First-principles data

Compound, Space group, Functional, Result
monoclinic Ag₁₂Zn₁₂In₁₁RuSe₃₆, Cm, r2SCAN+rVV10, unit cell volume (Z = 2) 3678 Å³
tetragonal GaAl₃Sb₂As₂, P-4m2, GGA-PBEsol, cell volume 206.5 Å³; number of atoms in the cell 8
tetragonal BeS, P4₂/mnm, r²SCAN, volume of the unit cell 121.1 Å³; number of formula units Z 4
tetragonal LaSc₂S₄Br, P4/mmm, r²SCAN, cell volume (8 atoms) 236.1 Å³
trigonal Zr₁₃Te₁₈, P-31m, r2SCAN+D3, unit cell volume 843.8 Å³; number of formula units Z 1
tetragonal SrPtGe₂Si₂O₁₀, P-42₁c, PBE0, cell volume 928.6 Å³; number of formula units Z 4
ScHfPt6, Fm-3m, r²SCAN, volume of the unit cell 507.8 Å³; number of formula units Z 4; volume per atom 15.87 Å³
tetragonal LaAuTe, P4/nmm, HISS, unit cell volume (6 atoms) 175.4 Å³; volume per atom 29.23 Å³
hexagonal NbTe₂, P6₃/mmc, r2SCAN+rVV10, unit cell volume 161.9 Å³; number of atoms in the cell 6
hexagonal Th₂Co₃Au, P-6m2, GGA-PBEsol, volume of the conventional unit cell 113.6 Å³; number of formula units Z 1
tetragonal Sr₂GdCu₂RuO₈, P4/mmm, r²SCAN, cell volume V 170.4 Å³; number of atoms in the cell 14
YNiZn3, P21/m, GGA-PBEsol, volume of the conventional unit cell 163.4 Å³; number of atoms in the cell 10
orthorhombic TiMoSi₄, Amm2, GGA-PBE, unit cell volume (Z = 2) 172.1 Å³; volume per atom 14.34 Å³
monoclinic Cr₂O₄F, C2/c, GGA-PBE, unit cell volume 379.7 Å³; number of formula units Z 4; volume per atom 13.56 Å³
Sr2HgAs2, Cmc21, r2SCAN+rVV10, unit cell volume (Z = 4) 567.6 Å³
orthorhombic W₂Ge, Ibam, GGA-PBE, unit-cell volume (Z = 4) 187.0 Å³
orthorhombic Na₂AgCl, Cmcm, GGA-PBEsol, volume of the unit cell (16 atoms) 382.9 Å³
tetragonal Sr₂HfSnO₆, I4/m, GGA-PBEsol, unit cell volume 266.7 Å³; number of formula units Z 2; volume per atom 13.34 Å³
tetragonal NbWRhAl, P4mm, PET-OMat-S (machine-learned potential), unit cell volume 63.34 Å³; number of formula units Z 1; volume per atom 15.83 Å³
hexagonal Ca₂CuZn₂P₃, P6₃/mmc, r2SCAN+rVV10, unit cell volume (16 atoms) 296.3 Å³
hexagonal BaAg₃Cd₂, P6/mmm, r²SCAN, volume of the conventional unit cell 144.7 Å³; number of formula units Z 1
monoclinic In₂GaAlP₄, Cm, GGA-PBEsol, unit-cell volume 362.8 Å³; number of atoms in the cell 16
rhombohedral CdInSeI, R3m, r2SCAN+rVV10, "unit cell volume (hexagonal axes, 12 atoms) 405.1 Å³"
orthorhombic BaTiS₃, Pnma, r²SCAN, unit cell volume (Z = 4) 447.8 Å³
orthorhombic MoPt₂Cu, Pmmm, r²SCAN, unit cell volume (Z = 1) 57.52 Å³; volume per atom 14.38 Å³
orthorhombic CaGd₃Tb₄N₈, Cmmm, r²SCAN, volume of the conventional unit cell (Z = 2) 483.2 Å³; volume per atom 15.10 Å³
cubic YbPdAu₄, F-43m, HSE, cell volume (Z = 4) 469.3 Å³; volume per atom 19.55 Å³
monoclinic KAsSe₂, Cc, r²SCAN, cell volume V 1024 Å³; number of atoms in the cell 32
triclinic Cu₂PtI₄, P-1, HSE06+D3, cell volume 194.5 Å³; number of atoms in the cell 7
rock-salt TiC, -, r2SCAN-L, conventional cell volume (Z = 4) 81.04 Å³; volume per atom 10.13 Å³
cubic Ti₆InGaSe, F-43m, GGA-PBEsol, conventional cell volume 641.7 Å³; number of formula units Z 4; volume per atom 17.82 Å³
smithsonite (ZnCO₃), R-3c, GGA-PBEsol, unit cell volume (hexagonal axes) 280.4 Å³; number of formula units Z 6